formula; space group; theory; result
P-3m1 HfS2(0001) on P212121 KAs(010); -; r2SCAN+rVV10 with HSE06 band edges; "valence band offset Ev(film) − Ev(substrate) -1.37 eV; conduction band offset Ec(film) − Ec(substrate) -0.87 eV"
lonsdaleite-type Sn; -; r²SCAN; "ε′(633 nm) 22; optical dielectric constant (imaginary part, 633 nm) 15"
La₂PPt₈; Amm2; r²SCAN; "a-axis lattice constant 4.280 Å; b 17.59 Å; cell length c 5.447 Å; density ρ 15.14 g cm⁻³; average nearest-neighbor distance 2.565 Å; shortest P nearest-neighbour distance 2.227 Å"
F₂I₄Rb₂Ti; C2/m; r2SCAN+rVV10; "electron effective mass mn* (density of states) 5.1 m0; effective density of states for electrons at T = 300 K 2.9e+20 per cm³; splitting between the lowest and second-lowest conduction bands 0.77 eV; mh* 1.2 m0; mdh* 2.9 m0; effective density of states for holes at T = 300 K 1.2e+20 per cm³"